ScNbC2 [R-3m] | r2SCAN+rVV10 | unit cell volume (hexagonal axes): 140.5 Å³ | number of atoms in the cell: 12
geikielite (MgTiO<sub>3</sub>) [No. 148] | DFT (PBEsol) | unit cell volume (hexagonal axes): 306.5 Å³ | number of atoms in the cell: 30